When monoclinic K2UNp2Te6 (C2/m) is calculated with r²SCAN+rVV10, the calculated band gap with spin-orbit coupling is 0.00 eV.